Simulation summary

Q: What does AM05 give for Ga1 Ni5 P1 (P4/mmm) (-1.6% isotropic strain within the (100) plane)?
A: The DOS near EF (about ±0.2 eV) is 0.184 states/eV per atom.

Task: estimate the r²SCAN result for B2 LaTl.
Answer: DOS near EF (about ±0.2 eV) 0.756 states/eV per atom and mean Fermi speed 3.285 10⁵ m/s

Task: estimate the LDA result for Cu1 In2 Pd1 (Fm-3m).
Answer: DOS near EF (about ±0.2 eV) 0.230 states/eV per atom and mean Fermi speed 11.97 10⁵ m/s

Task: estimate the HSE result for a (101)-oriented slab of Ir1 Nb1 (≈9 Å thick, Nb → V substitution at the outermost Nb sites).
Answer: DOS near EF (about ±0.2 eV) 0.495 states/eV per atom, spin polarization P close to the Fermi level -3.96 % and largest atomic spin magnetic moment 2.107 μB

Task: estimate the WC+SOC result for La1 Mg2 Sr1 (P4/mmm).
Answer: DOS near EF (about ±0.2 eV) 0.929 states/eV per atom

Task: estimate the rVV10 result for Pt2 Se3 Ta1 Te3 (Cm).
Answer: DOS near EF (about ±0.2 eV) 0.518 states/eV per atom

Q: What does rVV10 give for a (0001) film of Cu3Si (about 8 Å thick, with Au for the outermost Cu)?
A: The DOS near EF (about ±0.2 eV) is 0.335 states/eV per atom.

Task: estimate the v2-sregTM result for the Al5 Co2 Ni1 (100) surface (I4mm) (9.9-Å-thick slab).
Answer: DOS near EF (about ±0.2 eV) 0.516 states/eV per atom

Q: What does GGA-PBEsol give for Ag1 Al2 Cu1 (I-4m2)?
A: The DOS near EF (about ±0.2 eV) is 0.353 states/eV per atom, the mean Fermi speed is 9.570 10⁵ m/s, the ħω_p (directional average) is 8.052 eV, the Drude plasma frequency for light polarized in the basal plane is 8.350 eV, the intraband plasma energy for polarisation parallel to the c axis is 7.419 eV and the ρ × λ (directional average) is 7.992 10⁻¹⁶ Ω m².

Q: What does OFR2 give for B1 Pd1 Pt1 (P2/m) (+1.5% isotropic strain within the (001) plane)?
A: The DOS near EF (about ±0.2 eV) is 0.285 states/eV per atom.

Task: estimate the r2SCAN+rVV10+SOC result for the (100) surface of Y3PSb2 (I4/mmm) (10.5 Å film) (remark: doubtful).
Answer: DOS near EF (about ±0.2 eV) 0.281 states/eV per atom

Task: estimate the vdW-DF3-opt2 result for Ru2Rh3Al5 (P4/mmm).
Answer: DOS near EF (about ±0.2 eV) 0.322 states/eV per atom

Task: estimate the optB86b-vdW result for Pd2 Sn1 Y1 (P63/mmc).
Answer: DOS near EF (about ±0.2 eV) 0.492 states/eV per atom

Q: What does r2SCAN+D3(BJ) give for Au5 Cu3 (P4/mmm)?
A: The DOS near EF (about ±0.2 eV) is 0.286 states/eV per atom.

Task: estimate the MS-B86bl result for MgPbSSe (P4/mmm) (on the lattice of MgCdSSe).
Answer: DOS near EF (about ±0.2 eV) 0.018 states/eV per atom

Task: estimate the HSEsol result for Ag1 Sn2 (Fm-3m) (-0.8% isotropic strain within the (111) plane) (remark: doubtful).
Answer: DOS near EF (about ±0.2 eV) 0.471 states/eV per atom and mean Fermi speed 11.39 10⁵ m/s

Task: estimate the r²SCAN result for Ca2SnSb2 (Immm).
Answer: DOS near EF (about ±0.2 eV) 0.321 states/eV per atom

Task: estimate the HSE12s result for a (11-20) film of Zr2WVC4 (about 8 Å thick, with Ta for the outermost Zr) (remark: doubtful: the cells may differ in a second way, such as a distortion that only some of them made, so their differences needn't come from the stated change).
Answer: DOS near EF (about ±0.2 eV) 0.230 states/eV per atom

Q: What does r2SCAN+rVV10 give for the Co3 Cu4 (110) surface (Imm2) (10.1-Å-thick slab)?
A: The DOS near EF (about ±0.2 eV) is 0.565 states/eV per atom, the spin polarization P close to the Fermi level is -45.49 % and the largest atomic spin magnetic moment is 2.024 μB.

Q: What does HSE give for Zn2Sn2Se3Te (P4mm)?
A: The DOS near EF (about ±0.2 eV) is 0.098 states/eV per atom.

Task: estimate the HSE result for Cu3 Ni1 (P4/mmm).
Answer: DOS near EF (about ±0.2 eV) 0.318 states/eV per atom and mean Fermi speed 8.689 10⁵ m/s

Task: estimate the r²SCAN result for Ba2 Sn1 Zn7 (P-4m2) (in the Ba2Zn7Al lattice).
Answer: DOS near EF (about ±0.2 eV) 0.628 states/eV per atom

Task: estimate the rVV10 result for Ti2SnAsTe2 (P-4m2).
Answer: DOS near EF (about ±0.2 eV) 0.575 states/eV per atom, Hill shear modulus 36.85 GPa, Young's modulus (Voigt–Reuss–Hill average) 95.52 GPa, C11 115.5 GPa, C12 74.19 GPa and C13 46.24 GPa

Task: estimate the AM05 result for Cu1 S1 Sb1 (C2/m) (at a pressure of 3 GPa).
Answer: DOS near EF (about ±0.2 eV) 0.616 states/eV per atom